Calculated properties

At the WC level, InBr in Fm-3m shows a unit cell volume (Z = 4) of 271.8 Å³ and a volume per atom of 33.98 Å³.

At the r2SCAN level, Tm4Rh7Ge6 in Im-3m, cubic shows a cell volume V of 566.4 Å³, a number of formula units Z of 2 and a volume per atom of 16.66 Å³.

According to PBE, Al2NP in R3m has a unit-cell volume (hexagonal axes) of 183.4 Å³ and a number of atoms in the cell of 12.

According to PBEsol, D022 VNi3 in I4/mmm, tetragonal has a unit cell volume of 86.09 Å³ and a number of formula units Z of 2.

At the r2SCAN level, LiAlS2 in I41/amd, tetragonal shows a volume of the unit cell (Z = 4) of 253.9 Å³.

At the SCAN+rVV10 level, CS2 in Pa-3, cubic shows a conventional cell volume of 305.9 Å³, a number of atoms in the cell of 12 and a volume per atom of 25.50 Å³.

At the r²SCAN+rVV10 level, BiS2 in C2/m, monoclinic shows a conventional cell volume of 320.1 Å³ and a number of formula units Z of 4.

According to r2SCAN, NaMgAlF6 in P-31c, trigonal has a cell volume V (Z = 2) of 212.0 Å³.

At the PBE level, RuCo in C2/m, monoclinic shows a conventional cell volume (8 atoms) of 97.92 Å³.

At the r²SCAN+rVV10 level, SbSe in P21/m shows a volume of the conventional unit cell of 229.7 Å³ and a number of formula units Z of 4.

At the HSE06 level, FeCoNi2 in P4/mmm, tetragonal shows a cell volume of 45.29 Å³, a number of formula units Z of 1 and a volume per atom of 11.32 Å³.

At the MACE-MPA-0 (machine-learned potential) level, ordered CdS0.5Se0.5 in I41/amd, tetragonal shows a volume of the unit cell of 356.3 Å³ and a number of atoms in the cell of 16.

According to PBE, SiSe2 in I-42d, tetragonal has a unit cell volume (12 atoms) of 330.0 Å³.

According to r2SCAN, Er2(SO4)3 in Pbcn has a unit cell volume of 1078 Å³ and a number of atoms in the cell of 68.

According to PBE, MnZnS2 in P4/mmm, tetragonal has a cell volume V of 67.18 Å³ and a number of formula units Z of 1.

According to r2SCAN, ScZr2Fe9 in R-3m, rhombohedral has a volume of the unit cell (hexagonal axes) of 514.8 Å³ and a number of atoms in the cell of 36.